Computed values

formula, space group, functional, result
double perovskite Sr2CoTeO6, -, r2SCAN+U, cell volume (20 atoms) 252.6 Å³; volume per atom 12.63 Å³
NbPt2Se5Te, "P3m1, No. 156", rVV10, cell volume (Z = 1) 210.9 Å³; volume per atom 23.43 Å³